First-principles data

Task: estimate the AK13 result for monoclinic Cd6ZnHg3Se2Te8 (Pm).
Answer: harmonic mean of the directional hole effective masses 0.271 mₑ

Q: What does HSE06 hybrid DFT give for monoclinic K2Ti4O9 (C2/m) (uniaxially strained by -1.2% along [010]) (remark: doubtful)?
A: The harmonic mean of the directional hole effective masses is 5.145 mₑ.

Task: estimate the r2SCAN meta-GGA result for orthorhombic Cs2MgI3Br (Immm) (remark: doubtful).
Answer: harmonic mean of the directional hole effective masses 3.255 mₑ

Q: What does r2SCAN+D3(BJ) give for C6H14N2 (P21/c) (+0.75% biaxial strain in the (001) plane)?
A: The harmonic mean of the directional hole effective masses is 2.212 mₑ.

Q: What does DFT (PBEsol) give for rhombohedral NaBe2Zn2P3 (R3m) (67% unlike-species pairs, R3m ordering) (remark: doubtful: the gap is so narrow that the bands may be inverted)?
A: The harmonic mean of the directional hole effective masses is 0.298 mₑ.

Task: estimate the HSE06 hybrid DFT result for orthorhombic SrTiO3 (Amm2) (remark: doubtful).
Answer: harmonic mean of the directional hole effective masses 1.103 mₑ

Task: estimate the r2SCAN+D3(BJ) result for tetragonal Fr2CsBiH2F4 (I4/mmm).
Answer: harmonic mean of the directional hole effective masses 0.662 mₑ

Task: estimate the rVV10 result for SiH4 (I-43m) (-2.4% biaxial strain in the (111) plane) (remark: doubtful).
Answer: harmonic mean of the directional hole effective masses 1.188 mₑ

Q: What does N12 give for 8H-ZnS (ε_biax = -1.2% in the (11-20) plane)?
A: The harmonic mean of the directional hole effective masses is 0.467 mₑ.
Measurements on unstrained ZnS (wurtzite, P63mc) find a hole mass of 0.6 m_e.

Task: estimate the r2SCAN+SOC result for cubic BeHg3S4 (P-43m).
Answer: harmonic mean of the directional hole effective masses 2.075 mₑ

Q: What does AM05 give for tetragonal TiSiO4 (I-4m2) (remark: doubtful)?
A: The harmonic mean of the directional hole effective masses is 4.342 mₑ.

Q: What does rev-vdW-DF2 give for monoclinic HfZrTiPtS8 (P2/m) (remark: doubtful: the gap is so narrow that the bands may be inverted)?
A: The harmonic mean of the directional hole effective masses is 0.366 mₑ.

Q: What does r2SCAN meta-GGA give for trigonal HfSn4Se10 (P-3m1)?
A: The harmonic mean of the directional hole effective masses is 0.309 mₑ.

Task: estimate the r2SCAN meta-GGA result for BaIn2TeSe3 (C2) (remark: doubtful).
Answer: harmonic mean of the directional hole effective masses 0.936 mₑ

Q: What does DFT-LDA give for orthorhombic Mg2CdZnSe4 (Pmm2) (remark: doubtful)?
A: The harmonic mean of the directional hole effective masses is 0.385 mₑ.

Task: estimate the rev-vdW-DF2 result for orthorhombic CuNCO (Cmcm).
Answer: harmonic mean of the directional hole effective masses 1.117 mₑ, G_VRH 12.37 GPa, Young's modulus (Voigt–Reuss–Hill average) 31.14 GPa and Voigt-Reuss-Hill Poisson ratio ν_VRH 0.259